DFT results

Compound	Theory	Result
HfN on 2.6 nm HfO2 and 0.5 nm SiO2, oxygen plane with 3 N, contact plane with 2 Ga, second plane with 3 C and 1 vacant	our DFT code (PBE)	gate-source threshold voltage -0.287 V; log10 gate leakage -3.48 A/cm²; effective workfunction 3.92 eV; interface separation work (W$_{sep}$) 5.42 J/m2
TiN-gated HfO$_2$/SiO$_2$ (2.5 nm/0.4 nm) dielectric stack	our DFT code (LDA)	gate-source threshold voltage -0.395 V; log10 gate leakage -2.08 A/cm²; effective workfunction 3.80 eV; interface separation work (W$_{sep}$) 3.40 J/m2
ZrN/HfO$_2$ (1.8 nm)/SiO$_2$ (0.7 nm) gate stack with 3 vacancies in the oxygen plane and 4 in the contact plane	VASP (PBE)	gate-source threshold voltage -0.219 V; channel charge per unit area 14.9 10¹²/cm²; effective workfunction 3.99 eV